DFT results

compound, symmetry, case, functional, result
Zr₂FeP, Amm2, -, r2SCAN meta-GGA, "electrons per atom (filled shells, Zr 4d) 3.2; band centre from the Fermi level (filled shells, Zr 4d) -2.28 eV; electrons per atom (filled shells, Fe 3d) 6.8; band centre from the Fermi level (filled shells, Fe 3d) -2.32 eV; electrons per atom (filled shells, P 3p) 3.8; band centre from the Fermi level (filled shells, P 3p) -4.43 eV"
C₁₀H₁₂Cl₄MnN₂, P1̄, -, r²SCAN+rVV10, formation energy -0.33 eV per atom
RbLiCoBr4, P21/m, -, r²SCAN+U+rVV10, nearest neighbours (Co–Br) 2.39 Å; nearest neighbours (Li–Br) 2.51 Å; nearest neighbours (Rb–Br) 3.37 Å
NaSr2SbO, P4/mmm, carriers: both, "HSE06 with spin-orbit coupling where it matters, averaged at 300 K, over all directions", mean hole mass in HSE06 0.20 mₑ
K₂Sc₂UTe₆, C2/m, -, r²SCAN+rVV10, electron density of states mass 7.8 m_e; effective density of conduction states at 300 K 5.5e+20 per cm³; distance to the next conduction band of its spin 0.04 eV; hole mass 0.76 m_e; hole density of states mass 1.2 m_e; effective density of valence states at 300 K 3.2e+19 per cm³
InGaSSe, -, "atomically thin sheet, +0.75% biaxial strain in its plane", HSE06@PBE, electron affinity 3.42 eV
K₂TlAsCl₆, R3, +0.8% biaxial strain in the (11-20) plane, HSE06 hybrid DFT, lowest optical phonon at the zone centre (negative if imaginary) 21.40 cm⁻¹
Fe₆ZnInN₂, R3̄m, -, r2SCAN meta-GGA, magnetisation 0.032 T; spin polarisation at Fermi level -19 %